When rhombohedral Cs3Ga13As10 (space group R-3) is calculated with GGA-PBEsol, the shear modulus is 30 GPa and the Young's modulus is 74 GPa.
We ran r²SCAN on rhombohedral AgMo6Se8 (space group R-3) and found that its shear modulus is 12.2 GPa, its Young's modulus is 34.0 GPa, its Poisson ratio is 0.39, its density is 6.93 g/cm³, its hydrostatic bulk modulus is 47.5 GPa and its universal anisotropy index is 12.
When orthorhombic BaMg5Pd2 (space group Immm) is calculated with r2SCAN+rVV10, the shear modulus is 20 GPa and the Young's modulus is 51 GPa.
When triclinic Ni2Pt3 (space group P-1) is calculated with r²SCAN, the shear modulus is 81.2 GPa, the Young's modulus is 218 GPa, the Poisson ratio is 0.34, the density is 17 g/cm³, the hydrostatic bulk modulus is 226 GPa and the universal anisotropy index is 0.48.
When orthorhombic MgHf2In3 (space group Cmmm) is calculated with r²SCAN, the shear modulus is 54.5 GPa, the Young's modulus is 136 GPa, the Poisson ratio is 0.25, the density is 9.42 g/cm³, the hydrostatic bulk modulus is 89.8 GPa and the universal anisotropy index is 0.31.
We ran r2SCAN+rVV10 on stannite-type CuZn2GaSe4 and found that its shear modulus is 31 GPa and its Young's modulus is 81 GPa.
When tetragonal LiHg2GaS4 (space group I-42m) is calculated with r²SCAN, the shear modulus is 18 GPa and the Young's modulus is 49 GPa.
When orthorhombic W2RhB2 (space group Immm) is calculated with r²SCAN, the shear modulus is 182 GPa, the Young's modulus is 463 GPa, the Poisson ratio is 0.27, the density is 14.7 g/cm³, the hydrostatic bulk modulus is 339 GPa and the universal anisotropy index is 0.47.
We ran r²SCAN on hexagonal CoNb3S6 (space group P6322) and found that its shear modulus is 62.1 GPa, its Young's modulus is 150 GPa, its Poisson ratio is 0.21, its density is 5.04 g/cm³, its hydrostatic bulk modulus is 82.6 GPa and its universal anisotropy index is 0.34. Measurements on it find a density of 5.14 g/cm³ (X-ray).
We ran r²SCAN on tetragonal CaCu2O2 (space group I41/amd) and found that its shear modulus is 31 GPa and its Young's modulus is 83 GPa.
When monoclinic C7H15NaO7Te (space group P21) is calculated with r2SCAN+rVV10, the shear modulus is 10.2 GPa, the Young's modulus is 26.1 GPa, the Poisson ratio is 0.28, the density is 2.12 g/cm³, the hydrostatic bulk modulus is 19.4 GPa and the universal anisotropy index is 0.37.
We ran r²SCAN on tetragonal La2NiN2 (space group I4/mmm) and found that its shear modulus is 54.3 GPa, its Young's modulus is 141 GPa, its Poisson ratio is 0.30, its density is 7.11 g/cm³, its hydrostatic bulk modulus is 118 GPa and its universal anisotropy index is 0.72.
When tetragonal FeRh4ZnAl2 (space group P4/mmm) is calculated with r²SCAN, the shear modulus is 110 GPa, the Young's modulus is 282 GPa, the Poisson ratio is 0.28, the density is 9.20 g/cm³, the hydrostatic bulk modulus is 213 GPa and the universal anisotropy index is 0.08.
When hexagonal ErPtIn (space group P-62m) is calculated with r²SCAN, the shear modulus is 36.3 GPa, the Young's modulus is 98.6 GPa, the Poisson ratio is 0.36, the density is 12.5 g/cm³, the hydrostatic bulk modulus is 113 GPa and the universal anisotropy index is 0.75.
We ran r²SCAN on orthorhombic LuBeCrO4 (space group Pnma) and found that its shear modulus is 89 GPa and its Young's modulus is 232 GPa.
When Ca7Rh20B14 (space group Fmmm) is calculated with r²SCAN, the shear modulus is 104 GPa, the Young's modulus is 265 GPa, the Poisson ratio is 0.27, the density is 7.66 g/cm³, the hydrostatic bulk modulus is 195 GPa and the universal anisotropy index is 0.10.
When Zr3TaC4 (space group Pm-3m) is calculated with r²SCAN, the shear modulus is 197 GPa, the Young's modulus is 470 GPa, the Poisson ratio is 0.20, the density is 8.35 g/cm³, the hydrostatic bulk modulus is 257 GPa and the universal anisotropy index is 0.01.
When tetragonal Cr3S4 (space group I41/amd) is calculated with r²SCAN, the shear modulus is 28 GPa and the Young's modulus is 75 GPa.
When cubic ScMg3 (space group Fm-3m) is calculated with r²SCAN, the shear modulus is 31.5 GPa, the Young's modulus is 76.9 GPa, the Poisson ratio is 0.22, the density is 2.18 g/cm³, the hydrostatic bulk modulus is 46.1 GPa and the universal anisotropy index is 2.6.
When TlGeTe2 (space group P21/c) is calculated with r2SCAN+rVV10, the shear modulus is 8 GPa and the Young's modulus is 22 GPa.
When tetragonal Ti3NiRh2 (space group P4/mmm) is calculated with r²SCAN, the shear modulus is 45.9 GPa, the Young's modulus is 128 GPa, the Poisson ratio is 0.39, the density is 7.92 g/cm³, the hydrostatic bulk modulus is 195 GPa and the universal anisotropy index is 0.24.
We ran r2SCAN+rVV10 on BiNb2S4 (space group R-3m) and found that its shear modulus is 26 GPa and its Young's modulus is 70 GPa.
We ran r²SCAN on MgO (space group P63/mmc) and found that its shear modulus is 125 GPa and its Young's modulus is 300 GPa. Experimentally, MgO (Fm-3m) has a shear modulus of 132 GPa (ceramic, 298 K, extrapolated to zero porosity) and a Young's modulus of 300 GPa (298 K).
When trigonal Sc2MgRh3 (space group P-3m1) is calculated with r²SCAN, the shear modulus is 65.2 GPa, the Young's modulus is 170 GPa, the Poisson ratio is 0.30, the density is 7.35 g/cm³, the hydrostatic bulk modulus is 143 GPa and the universal anisotropy index is 0.02.
When tetragonal Mg2Zr2Ag (space group I4/mmm) is calculated with r²SCAN, the shear modulus is 36.3 GPa, the Young's modulus is 92.8 GPa, the Poisson ratio is 0.28, the density is 5.33 g/cm³, the hydrostatic bulk modulus is 69.9 GPa and the universal anisotropy index is 1.2.
We ran r²SCAN on tetragonal Ti3Fe2Rh (space group P4/mmm) and found that its shear modulus is 81.5 GPa, its Young's modulus is 208 GPa, its Poisson ratio is 0.28, its density is 7.21 g/cm³, its hydrostatic bulk modulus is 156 GPa and its universal anisotropy index is 0.14.
When C14 PuOs2 is calculated with r²SCAN, the shear modulus is 44.0 GPa, the Young's modulus is 124 GPa, the Poisson ratio is 0.41, the density is 19.2 g/cm³, the hydrostatic bulk modulus is 219 GPa and the universal anisotropy index is 0.41. As measured, it has a density of 19.2 g/cm³ (MgZn2 type, X-ray).
When Pd5AlSi (space group P4/mmm) is calculated with r²SCAN, the shear modulus is 67.4 GPa, the Young's modulus is 180 GPa, the Poisson ratio is 0.33, the density is 9.40 g/cm³, the hydrostatic bulk modulus is 181 GPa and the universal anisotropy index is 0.42.
We ran r²SCAN on NbW7 (space group P4/mmm) and found that its shear modulus is 145 GPa and its Young's modulus is 374 GPa.
When Pd2CuGa (space group I4/mmm) is calculated with r²SCAN, the shear modulus is 59.6 GPa, the Young's modulus is 160 GPa, the Poisson ratio is 0.35, the density is 10.5 g/cm³, the hydrostatic bulk modulus is 175 GPa and the universal anisotropy index is 1.0.
When BaAl11 (space group I41/amd) is calculated with r²SCAN, the shear modulus is 30.7 GPa, the Young's modulus is 80.3 GPa, the Poisson ratio is 0.31, the density is 3.18 g/cm³, the hydrostatic bulk modulus is 70.1 GPa and the universal anisotropy index is 0.08.
We ran r²SCAN on triclinic Hf3MoMn8 (space group P1) and found that its shear modulus is 91.1 GPa, its Young's modulus is 205 GPa, its Poisson ratio is 0.12, its density is 9.73 g/cm³, its hydrostatic bulk modulus is 90.6 GPa and its universal anisotropy index is 0.04.